Task: estimate the DFT-r2SCAN result for Y5RuCu4 [P4/mmm].
Answer: unscreened free-carrier plasma energy ħω_p 4.43 eV, minimum Drude plasma frequency over polarization directions 4.15 eV, lowest bulk plasmon energy 12.07 eV, localised surface plasmon Q factor (−ε_1/ε_2) for 633 nm light 0.25, solar-weighted absorptance of an optically thick sample 41 % and daylight transmittance of a 10 nm film 39 %

Q: What does DFT-r2SCAN give for AgAu2Bi [P4/mmm, tetragonal]?
A: The unscreened free-carrier plasma energy ħω_p is 7.26 eV, the minimum Drude plasma frequency over polarization directions is 6.99 eV, the lowest bulk plasmon energy is 10.62 eV, the localised surface plasmon Q factor (−ε_1/ε_2) for 633 nm light is 0.45, the solar-weighted absorptance of an optically thick sample is 28 % and the daylight transmittance of a 10 nm film is 22 %.

Q: What does DFT-r2SCAN give for ScRuZn [Imma]?
A: The unscreened free-carrier plasma energy ħω_p is 4.35 eV, the minimum Drude plasma frequency over polarization directions is 4.22 eV, the lowest bulk plasmon energy is 15.33 eV, the localised surface plasmon Q factor (−ε_1/ε_2) for 633 nm light is 0.24, the solar-weighted absorptance of an optically thick sample is 38 % and the daylight transmittance of a 10 nm film is 22 %.

Task: estimate the DFT-r2SCAN result for Rh4IrIn5 [P4/mmm].
Answer: unscreened free-carrier plasma energy ħω_p 5.10 eV, minimum Drude plasma frequency over polarization directions 4.65 eV, lowest bulk plasmon energy 11.93 eV, solar-weighted absorptance of an optically thick sample 45 %, daylight transmittance of a 10 nm film 31 % and spectral width of the indefinite-permittivity range 0.00 eV

Task: estimate the DFT-r2SCAN result for Y3Ir2Si3 [Cmcm, orthorhombic].
Answer: unscreened free-carrier plasma energy ħω_p 2.21 eV, minimum Drude plasma frequency over polarization directions 1.78 eV, lowest bulk plasmon energy 17.32 eV, solar-weighted absorptance of an optically thick sample 53 %, daylight transmittance of a 10 nm film 32 % and spectral width of the indefinite-permittivity range 0.00 eV

Task: estimate the DFT-r2SCAN result for Ra4Au [Pm-3m].
Answer: unscreened free-carrier plasma energy ħω_p 2.24 eV, lowest bulk plasmon energy 3.99 eV, width of the transparency window above the plasmon 0.00 eV, localised surface plasmon Q factor (−ε_1/ε_2) for 633 nm light 0.60, solar-weighted absorptance of an optically thick sample 40 % and daylight transmittance of a 10 nm film 42 %

Q: What does DFT-r2SCAN give for Mg3Pd3Ga8 [Immm]?
A: The unscreened free-carrier plasma energy ħω_p is 5.10 eV, the minimum Drude plasma frequency over polarization directions is 4.13 eV, the lowest bulk plasmon energy is 14.39 eV, the localised surface plasmon Q factor (−ε_1/ε_2) for 633 nm light is 0.22, the solar-weighted absorptance of an optically thick sample is 32 % and the daylight transmittance of a 10 nm film is 17 %.

Q: What does DFT-r2SCAN give for PtCuAu6 [P4/mmm, tetragonal]?
A: The unscreened free-carrier plasma energy ħω_p is 6.72 eV, the minimum Drude plasma frequency over polarization directions is 6.62 eV, the lowest bulk plasmon energy is 23.31 eV, the localised surface plasmon Q factor (−ε_1/ε_2) for 633 nm light is 0.75, the solar-weighted absorptance of an optically thick sample is 28 % and the daylight transmittance of a 10 nm film is 35 %.

Task: estimate the r2SCAN+rVV10 result for VRuBi [P4/nmm, tetragonal].
Answer: unscreened free-carrier plasma energy ħω_p 3.44 eV, minimum Drude plasma frequency over polarization directions 2.06 eV, lowest bulk plasmon energy 14.74 eV, solar-weighted absorptance of an optically thick sample 41 %, daylight transmittance of a 10 nm film 15 % and spectral width of the indefinite-permittivity range 0.00 eV

Task: estimate the DFT-r2SCAN result for ScIrCuSn [F-43m, cubic].
Answer: unscreened free-carrier plasma energy ħω_p 4.84 eV, lowest bulk plasmon energy 1.20 eV, width of the transparency window above the plasmon 0.00 eV, solar-weighted absorptance of an optically thick sample 48 %, daylight transmittance of a 10 nm film 31 % and average imaginary part of the interband relative permittivity (800–2500 nm) 12

Q: What does DFT-r2SCAN give for YNi3Al9 [R32, rhombohedral]?
A: The unscreened free-carrier plasma energy ħω_p is 3.39 eV, the minimum Drude plasma frequency over polarization directions is 3.19 eV, the lowest bulk plasmon energy is 16.19 eV, the solar-weighted absorptance of an optically thick sample is 48 %, the daylight transmittance of a 10 nm film is 18 % and the spectral width of the indefinite-permittivity range is 0.00 eV.

Task: estimate the DFT-r2SCAN result for Y5ScAl4 [P4/mmm, tetragonal].
Answer: unscreened free-carrier plasma energy ħω_p 2.71 eV, minimum Drude plasma frequency over polarization directions 1.83 eV, lowest bulk plasmon energy 13.25 eV, localised surface plasmon Q factor (−ε_1/ε_2) for 633 nm light 0.07, solar-weighted absorptance of an optically thick sample 43 % and daylight transmittance of a 10 nm film 19 %